{"formula": "Rh(111) on AlF3(11−20) (rhombohedral trifluoride structure)", "xc": "r²SCAN+rVV10", "spacing [Å]": 2.47}
{"formula": "RbMgAsS3", "sg": "P2_1/m, no. 11", "xc": "r²SCAN+rVV10", "energy above hull [meV/atom]": 114, "cohesive energy [eV/atom]": 3.46, "density [g/cm³]": 2.96}
{"formula": "RbK2PdF6", "sg": "P2_1/c, no. 14", "xc": "HSE06", "calculated least direct gap [eV]": 2.85}
{"formula": "Bi25FeO39", "sg": "P1, no. 1", "xc": "r²SCAN+U", "mean electron mass [electron masses]": 0.88}
{"formula": "Cu2CdGeTeS3", "sg": "Cm", "case": "Li on Cd's site", "xc": "HSE06", "transition level above valence band (0/-1) [eV]": 0.05, "transition level below conduction band (0/-1) [eV]": 1.15}
{"formula": "GeF3", "sg": "Fm-3m", "xc": "r2SCAN", "elastic constant (C11) [GPa]": 145, "elastic constant (C12) [GPa]": 31.9, "elastic constant (C44) [GPa]": 7.5}
{"formula": "NiAs-type MnO", "xc": "HSE06", "net moment [μB per atom]": 0.00}
{"formula": "quartz-type BAsO4", "sg": "P3121", "case": "Be on B's site", "xc": "r²SCAN with HSE06 band edges", "remark": "further charges may be stable", "emission width at 300 K (electron capture at charge 0) [eV]": 0.81}
{"formula": "Cd2SbI", "sg": "Pna2_1, no. 33", "xc": "r²SCAN+rVV10", "energy of formation [eV per atom]": -0.27}
{"formula": "Fe8Co2Si", "sg": "C2/m, no. 12", "xc": "r2SCAN", "shear modulus [GPa]": 94, "Young's modulus [GPa]": 243}
{"formula": "amorphous Ta90Pb10 oxide", "xc": "r²SCAN+rVV10", "remark": "a learned potential made the glass; this method failed its lab check; its conductivities tend to be low", "Allen-Feldman thermal conductivity (100 K) [W/(m K)]": 0.328, "Allen-Feldman thermal conductivity (150 K) [W/(m K)]": 0.438, "Allen-Feldman thermal conductivity (200 K) [W/(m K)]": 0.516, "Allen-Feldman thermal conductivity (250 K) [W/(m K)]": 0.574, "Allen-Feldman thermal conductivity (400 K) [W/(m K)]": 0.673, "Allen-Feldman thermal conductivity (500 K) [W/(m K)]": 0.706}
{"formula": "Pd2CuGa", "sg": "P4/mmm, no. 123", "xc": "r2SCAN", "lowest optical phonon at the zone centre (negative if imaginary) [cm⁻¹]": 111.3}